Computed values

Within OFR2, the Nb-Cr compound Nb7Cr (I4/mmm, #139) is found to have a volume of the conventional unit cell (Z = 2) of 269.2 Å³.

rhombohedral WS2 was studied in HSE06+D3, where its volume of the unit cell (hexagonal axes, Z = 3) equals 162.0 Å³.

Hf3SnS4Se2Te2 (Cm) was studied in r2SCAN+D3(BJ), where its unit-cell volume equals 619.2 Å³, its number of atoms in the cell equals 24 and its volume per atom equals 25.80 Å³.

Within r²SCAN, the Nb-Ir-Al compound NbIr6Al5 (Immm, #71) is found to have a cell volume V (24 atoms) of 337.7 Å³.

Within GGA-PBEsol, BiSbSeTe2 (Cm) is found to have a cell volume V (Z = 4) of 612.7 Å³ and a volume per atom of 30.64 Å³.

SrSnO2 (strontium tin oxide) (P4/nmm, #129) was studied in r²SCAN, where its cell volume V (8 atoms) equals 182.7 Å³.

Within r2SCAN+SOC, HfScPdAu3 (Imm2) is found to have a volume of the unit cell (Z = 4) of 427.1 Å³ and a volume per atom of 17.80 Å³.

Within HSE, LaFCl2 (C2/c, #15) is found to have a unit cell volume (16 atoms) of 388.0 Å³.

Within N12, NbTi2SiC4 (P3m1, #156) is found to have a volume of the unit cell (8 atoms) of 97.36 Å³.

Mn3FeCo4Sb2 (manganese iron cobalt antimonide) (R-3m, #166) was studied in r²SCAN, where its volume of the conventional unit cell (hexagonal axes, Z = 3) equals 387.0 Å³ and its volume per atom equals 12.90 Å³.

Within HSE, La5Y3O12 (P3m1) is found to have a unit cell volume of 305.8 Å³, a number of atoms in the cell of 20 and a volume per atom of 15.29 Å³.

InAlBP3 (Imm2, #44) was studied in r²SCAN, where its unit cell volume equals 225.8 Å³, its number of atoms in the cell equals 12 and its volume per atom equals 18.82 Å³.

Within r2SCAN+U, Cr4O3F9 (P1, #1) is found to have a volume of the unit cell (16 atoms) of 181.0 Å³.

Within r2SCAN+U, TiV2O6 (titanium vanadium oxide) (Pmn21, #31) is found to have a cell volume (18 atoms) of 182.0 Å³.

Within r2SCAN+D4, C5H10CdN4O4S2 (P212121) (remark: doubtful: the cell isn't fully relaxed) is found to have a conventional cell volume of 1127 Å³ and a number of formula units Z of 4.

Within PET-OMAD-S (machine-learned potential), HgCd3S2Se2 (R3m, #160) is found to have a unit-cell volume (hexagonal axes) of 636.9 Å³ and a number of formula units Z of 3.

Within r²SCAN, GeO2 (P-3m1, #164) is found to have a conventional cell volume (Z = 1) of 34.32 Å³.

Within r2SCAN+SOC, Zn2C (zinc carbide) (P63/mmc, #194) is found to have a unit cell volume (6 atoms) of 83.65 Å³.

ScZr5N6 (scandium zirconium nitride) (C2/m, #12) was studied in SevenNet-l3i5 (machine-learned potential), where its volume of the conventional unit cell (24 atoms) equals 291.6 Å³.

Ag2GeS3 (Cmc21, #36) was studied in vdW-DF3-opt2, where its volume of the conventional unit cell equals 534.0 Å³, its number of atoms in the cell equals 24 and its volume per atom equals 22.25 Å³.

Within MACE-MPA-0 (machine-learned potential), Ga2AlAs3 (gallium aluminum arsenide) (P3m1, #156) is found to have a cell volume V (12 atoms) of 283.6 Å³.

TaNb3As2P2 (Pmm2, #25) was studied in GGA-PBEsol, where its conventional cell volume equals 130.6 Å³ and its number of formula units Z equals 1.

Within GAM, CaAuO2 (Cmmm) is found to have a unit cell volume of 235.9 Å³, a number of formula units Z of 4 and a volume per atom of 14.74 Å³.

InSbGeS4 (R3m, #160) was studied in rVV10, where its unit cell volume (hexagonal axes, 21 atoms) equals 487.2 Å³ and its volume per atom equals 23.20 Å³.